Computed values

PBEsol run on gold copper tin telluride AuCuSnTe3 (space group P21/m) finished: volume of the conventional unit cell = 302.0 Å³, number of formula units Z = 2
r2SCAN run on sodium scandium zirconium sulfide Na3Sc3ZrS8 (space group R-3m) finished: unit cell volume (hexagonal axes, Z = 3) = 964.4 Å³
r2SCAN+rVV10 run on scheelite-type TlReO4 finished: unit cell volume = 420.2 Å³, number of formula units Z = 4
r2SCAN run on ordered CdSn0.6Ge0.4N2 (space group Pna21) finished: unit cell volume = 1166 Å³, number of atoms in the cell = 80
PET-OMat-S (machine-learned potential) run on RhCo4 (space group C2/m) finished: volume of the conventional unit cell (10 atoms) = 116.6 Å³, volume per atom = 11.66 Å³
r2SCAN run on intermetallic Ce3Zn11 (space group Immm) finished: volume of the unit cell = 517.4 Å³, number of formula units Z = 2
r2SCAN+rVV10 run on NOCl (space group P21/c) finished: conventional cell volume (Z = 4) = 219.2 Å³, volume per atom = 18.27 Å³
r2SCAN run on cadmium cobalt oxide CdCo2O3 (space group P3m1) (remark: not the ground state) finished: cell volume = 78.49 Å³, number of formula units Z = 1
r2SCAN run on ordered Ba0.5Sr0.5ZnOTe (space group P3m1) finished: cell volume V (8 atoms) = 197.4 Å³
PBEsol run on barium strontium arsenide Ba2SrAs2 (space group P-3m1) finished: volume of the unit cell (5 atoms) = 174.9 Å³, volume per atom = 34.97 Å³
PBEsol run on AgCuZnSnTe4 (space group Aem2) finished: volume of the unit cell (Z = 4) = 947.2 Å³
r2SCAN+rVV10 run on mercury chloride HgCl (space group P21/c) finished: conventional cell volume (16 atoms) = 419.5 Å³
revPBE+D3 run on Bi12TiO20 (space group I23) finished: volume of the unit cell (Z = 2) = 1052 Å³, volume per atom = 15.94 Å³
LAK run on cubic perovskite CaTiO3 finished: unit-cell volume = 58.53 Å³, number of formula units Z = 1, volume per atom = 11.71 Å³
MACE-MPA-0 (machine-learned potential) run on copper iron chloride Cu2FeCl4 (space group I-42m) finished: cell volume V = 327.0 Å³, number of formula units Z = 2
r2SCAN run on lithium niobium oxide LiNb3O8 (space group Cm) finished: volume of the conventional unit cell (24 atoms) = 319.7 Å³
PET-OMat-S (machine-learned potential) run on cesium vanadium fluoride CsVF4 (space group P-62m) finished: unit cell volume = 340.8 Å³, number of atoms in the cell = 18
r2SCAN+rVV10 run on cesium hafnium oxide Cs2HfO3 (space group Cmcm) finished: volume of the unit cell (Z = 4) = 504.7 Å³
r2SCAN+rVV10 run on tungsten fluoride WF4 (space group I4/mmm) finished: cell volume V = 122.5 Å³, number of formula units Z = 2, volume per atom = 12.25 Å³
r2SCAN run on scandium rhodium zinc germanide Sc3RhZn3Ge2 (space group P-62m) finished: conventional cell volume (Z = 1) = 153.7 Å³, volume per atom = 17.08 Å³
r2SCAN+U run on K2LaPu3O12 (space group C2/m) finished: cell volume = 600.1 Å³, number of atoms in the cell = 36
r2SCAN run on indium tungsten oxide InWO2 (space group R-3m) finished: cell volume (hexagonal axes, Z = 3) = 157.1 Å³
r2SCAN run on intermetallic FePd5 (space group P4/mmm) finished: cell volume V (Z = 1) = 87.27 Å³
r2SCAN run on LuSF (space group Pnma) finished: cell volume (12 atoms) = 191.3 Å³